Cd₃STe₂ (space group Imm2, no. 44)
functional: Stillinger-Weber (force field)
cell volume V: 367.9 Å³
number of atoms in the cell: 12

Ti₅VC₃ (space group C2/m, no. 12)
functional: r2SCAN meta-GGA
cell volume (72 atoms): 929.5 Å³
volume per atom: 12.91 Å³

Zr₂Ta₃C₅ (space group R3̄m, no. 166)
functional: MACE-MPA-0 (machine-learned potential)
unit cell volume (hexagonal axes, 30 atoms): 356.4 Å³

IrPtRh4Co6 (space group P1)
functional: r2SCAN meta-GGA
cell volume (Z = 1): 153.1 Å³